We ran r²SCAN+rVV10 on interstitial Na in In4As3P (P-43m) (remark: may include the filling of a band) and found that its E_bind (single Na interstitial) is -0.45 eV and its insertion voltage for a single Na atom is -0.45 V.